crystal, symmetry, functional, remark, result
LaN, P6_3/mmc, r²SCAN, -, unit cell volume 86.07 Å³; number of formula units Z 2
Al4PtCo3, R3, HSE, doubtful, "unit cell volume (hexagonal axes, Z = 3) 324.7 Å³"
GdHO2, P21/m, MACE-MPA-0 (machine-learned potential), -, cell volume (8 atoms) 95.35 Å³
TaCoZn3N4, Pm, r²SCAN, -, unit-cell volume (54 atoms) 691.7 Å³
Ge3C, P6_3mc, PET-OMat-S (machine-learned potential), -, volume of the conventional unit cell (Z = 2) 140.8 Å³; volume per atom 17.60 Å³
V3TiSr4O12, Im-3m, r²SCAN, -, unit cell volume (40 atoms) 459.2 Å³
RhVTa5Sb, Pmm2, HSE, -, cell volume 138.0 Å³; number of formula units Z 1; volume per atom 17.25 Å³
chalcopyrite ZnGeAs2, I-42d, PET-MAD-S 1.6 (machine-learned potential), -, unit cell volume (16 atoms) 361.7 Å³
Ta2ZrB6, P6/mmm, r²SCAN, -, cell volume 85.14 Å³; number of atoms in the cell 9
RbS2, I4/mmm, PBE+D3, -, unit cell volume (Z = 2) 194.5 Å³
CoCaSiN, P4/nmm, r²SCAN, -, unit-cell volume 111.1 Å³; number of formula units Z 2
TiNH, F-43m, GGA-PBEsol, -, cell volume 99.44 Å³; number of atoms in the cell 12; volume per atom 8.287 Å³
TiN, -, GGA-PBE, -, unit cell volume 76.84 Å³; number of atoms in the cell 8
cubic Rb2GeF6, Fm-3m, PBE+D3(BJ), -, conventional cell volume (Z = 4) 649.2 Å³
fluorite-type YbH2, -, r²SCAN, -, cell volume 142.0 Å³; number of atoms in the cell 12
C30H24Cl6N4O8Zn2, P-1, r2SCAN+rVV10, -, unit-cell volume (Z = 1) 822.1 Å³